lead cobalt niobium oxide (Pb$_{2}$CoNbO$_{6}$) (I4mm); r²SCAN+U; unit-cell volume (20 atoms) 275.4 Å³
lithium gold sulfide (Li$_{3}$AuS$_{2}$) (Ibam); DFT (PBE); unit cell volume 416.2 Å³; number of formula units Z 4
intermetallic LuHfNbAl (Pmm2); PET-OMat-S (machine-learned potential); unit-cell volume 84.27 Å³; number of atoms in the cell 4; volume per atom 21.07 Å³
yttrium osmium silicide (YOsSi$_{3}$) (I4mm); DFT (PBEsol); cell volume V 169.6 Å³; number of atoms in the cell 10; volume per atom 16.96 Å³
B2 Hf3 S2 Zr1 (P3m1); MACE-MPA-0 (machine-learned potential); unit cell volume 128.6 Å³; number of formula units Z 1
intermetallic MnAu$_{14}$Ga (Amm2); DFT (r2SCAN); unit cell volume 554.9 Å³; number of formula units Z 2
wurtzite CuCl (P63mc); PET-MAD-S 1.6 (machine-learned potential); unit cell volume 76.53 Å³; number of formula units Z 2
thallium silver nickel fluoride (TlAgNiF$_{4}$) (I4mm); DFT (PBEsol); conventional cell volume 201.9 Å³; number of formula units Z 2
lead tin niobium oxide (Pb$_{2}$SnNb$_{3}$O$_{9}$) (P$\bar{3}$m1); DFT (r2SCAN); unit-cell volume (Z = 1) 199.8 Å³
intermetallic Ni$_{4}$Cu$_{5}$Sn$_{3}$ (P3m1); DFT (PBE); unit-cell volume 165.1 Å³; number of atoms in the cell 12
layered hexagonal AlN (P63/mmc); PET-OMat-S (machine-learned potential); volume of the unit cell (Z = 2) 39.69 Å³; volume per atom 9.923 Å³
intermetallic CrNi$_{6}$Sn (P4/mmm); MS0 (remark: doubtful); conventional cell volume (Z = 1) 93.29 Å³
cadmium titanium oxide (CdTiO$_{3}$) (Pnma); mBEEF; volume of the conventional unit cell (20 atoms) 222.2 Å³; volume per atom 11.11 Å³
diamond (C); DFT (PBEsol); cell volume V 44.88 Å³; number of atoms in the cell 8
B1 In5 N6 (Cm); DFT (PBE); cell volume V 342.9 Å³; number of formula units Z 2; volume per atom 14.29 Å³
intermetallic ScHfRuIr (Imm2); PET-OMat-S (machine-learned potential); cell volume V (8 atoms) 135.6 Å³